DFT results

triclinic Cu47PdGe6 (001) surface (P1, #1); the study of adsorption in HSE06+D4 (starting from r²SCAN's structures); CO adsorption energy (HSE06+D4): -0.76 eV